{"formula": "orthorhombic Y4GeCSb", "sg": "Cmcm, orthorhombic", "xc": "r²SCAN", "yttrium 4d density of states at the Fermi energy per eV per yttrium atom": 0.84, "germanium 4s density of states at the Fermi energy per eV per germanium atom": 0.009, "germanium 4p density of states at the Fermi energy per eV per germanium atom": 0.10, "carbon 2p density of states at the Fermi energy per eV per carbon atom": 0.080, "antimony 5s density of states at the Fermi energy per eV per antimony atom": 0.009, "antimony 5p density of states at the Fermi energy per eV per antimony atom": 0.053}